{"compound": "NpMo6S8", "space_group": "R-3", "method": "r2SCAN meta-GGA", "unit cell volume (hexagonal axes) [Å³]": 828.5, "number of formula units Z": 3}
{"compound": "LaTiSn3", "space_group": "P63/mmc", "method": "r2SCAN meta-GGA", "volume of the conventional unit cell [Å³]": 256.1, "number of atoms in the cell": 10, "volume per atom [Å³]": 25.61}
{"compound": "BiPd2", "space_group": "P6_3/mmc", "method": "r²SCAN+rVV10", "unit cell volume (6 atoms) [Å³]": 110.3}
{"compound": "AsCdPSn", "space_group": "I2_12_12_1", "method": "SCAN+rVV10", "unit cell volume (16 atoms) [Å³]": 425.2}
{"compound": "NbFeSb", "space_group": "F-43m", "method": "rev-vdW-DF2", "conventional cell volume (12 atoms) [Å³]": 208.6, "volume per atom [Å³]": 17.38}
{"compound": "MgSn", "space_group": "P4/mmm", "method": "DFT (PBE)", "cell volume (Z = 1) [Å³]": 48.28}
{"compound": "2H delafossite AgAlO2", "method": "DFT (PBEsol)", "cell volume [Å³]": 87.62, "number of formula units Z": 2}
{"compound": "HfNbPtS6", "space_group": "P3m1", "method": "rVV10", "unit cell volume [Å³]": 187.1, "number of formula units Z": 1}
{"compound": "TiSi2O6", "space_group": "C222", "method": "PET-OMAD-S (machine-learned potential)", "unit cell volume (18 atoms) [Å³]": 282.8, "volume per atom [Å³]": 15.71}
{"compound": "Al2As3Ga2N", "space_group": "Pm", "method": "PET-MAD-S 1.6 (machine-learned potential)", "unit cell volume (Z = 1) [Å³]": 157.0}
{"compound": "CoFeP2Sr", "space_group": "I-4m2", "method": "r2SCAN meta-GGA", "conventional cell volume [Å³]": 163.1, "number of formula units Z": 2}
{"compound": "Ba2SbSnAs", "space_group": "P21/m", "method": "DFT (PBEsol)", "unit cell volume [Å³]": 375.1, "number of formula units Z": 2}
{"compound": "CsCl-type CsI", "space_group": "Pm-3m", "method": "SCAN", "unit-cell volume [Å³]": 96.91, "number of atoms in the cell": 2}
{"compound": "Cd2MgSe5Zn2", "space_group": "R3m", "method": "r2SCAN meta-GGA", "unit cell volume (hexagonal axes) [Å³]": 774.3, "number of formula units Z": 3}
{"compound": "CuGa3K2Se6", "space_group": "C2/c", "method": "vdW-DF-cx", "unit-cell volume [Å³]": 2509, "number of formula units Z": 8}
{"compound": "HgO", "space_group": "R3m", "method": "r2SCAN meta-GGA", "unit cell volume (hexagonal axes) [Å³]": 312.2, "number of formula units Z": 9}
{"compound": "Al2AsP", "space_group": "P-4m2", "method": "PBE+D3(BJ)", "unit cell volume [Å³]": 85.83, "number of formula units Z": 1}
{"compound": "CLi2N2", "space_group": "I4/mmm", "method": "r2SCAN meta-GGA", "cell volume V [Å³]": 116.9, "number of atoms in the cell": 10}
{"compound": "AuBe2Co2", "space_group": "I4/mmm", "method": "r2SCAN meta-GGA", "volume of the unit cell [Å³]": 108.6, "number of formula units Z": 2}
{"compound": "CuPt2Ti", "space_group": "I4/mmm", "method": "r2SCAN meta-GGA", "volume of the unit cell [Å³]": 113.9, "number of formula units Z": 2}
{"compound": "Ta3MoCo2Cu2", "space_group": "P4mm", "method": "r2SCAN meta-GGA", "volume of the unit cell (8 atoms) [Å³]": 114.6, "volume per atom [Å³]": 14.33}
{"compound": "Ga3HfTl6Zr2", "space_group": "Fmmm", "method": "DFT (PBEsol)", "cell volume V (Z = 4) [Å³]": 1018, "volume per atom [Å³]": 21.22}
{"compound": "ordered Fe3Sn0.5Si0.5", "space_group": "R-3m", "method": "SevenNet-l3i5 (machine-learned potential)", "unit cell volume (hexagonal axes) [Å³]": 298.9, "number of atoms in the cell": 24}
{"compound": "Al2CoNi2Ti", "space_group": "P3m1", "method": "DFT (PBE)", "volume of the conventional unit cell [Å³]": 74.58, "number of atoms in the cell": 6}
{"compound": "PbSO4", "space_group": "I41/a", "method": "r2SCAN meta-GGA", "volume of the unit cell (Z = 4) [Å³]": 317.8}
{"compound": "AsMo", "space_group": "P6_3/mmc", "method": "MACE-MPA-0 (machine-learned potential)", "unit cell volume [Å³]": 63.95, "number of formula units Z": 2}
{"compound": "O12Ru3SnSr4", "space_group": "P2_1/c", "method": "r2SCAN meta-GGA", "volume of the conventional unit cell (40 atoms) [Å³]": 496.8, "volume per atom [Å³]": 12.42}
{"compound": "Sc2PdSi2", "space_group": "P4/mbm", "method": "r2SCAN meta-GGA", "cell volume [Å³]": 169.2, "number of atoms in the cell": 10}
{"compound": "wurtzite MnO", "space_group": "P6_3mc", "method": "r²SCAN+U", "unit cell volume [Å³]": 53.20, "number of atoms in the cell": 4}
{"compound": "Mg2Pt2Sn", "space_group": "P-3m1", "method": "r2SCAN meta-GGA", "unit cell volume (5 atoms) [Å³]": 95.60, "volume per atom [Å³]": 19.12}
{"compound": "IrO(AsO4)", "space_group": "P1", "method": "r²SCAN+rVV10", "unit cell volume (Z = 2) [Å³]": 184.5, "volume per atom [Å³]": 13.18}
{"compound": "MoTa2Ti", "space_group": "P4/mmm", "method": "DFT (PBEsol)", "unit cell volume (Z = 1) [Å³]": 66.77}